formula	symmetry	theory	result
rocksalt terbium phosphide	-	r²SCAN	conventional cell volume 185.0 Å³; number of formula units Z 4; volume per atom 23.12 Å³
Ba1 F1 Mn1 Sb1	R-3m	PBE	conventional cell volume (hexagonal axes, Z = 6) 626.4 Å³
BaSr2Ti3O9	P-3m1	rigid-ion Morse (force field)	conventional cell volume (Z = 1) 184.9 Å³
Ir3 Li1	Imm2	r²SCAN	conventional cell volume (8 atoms) 108.7 Å³; volume per atom 13.59 Å³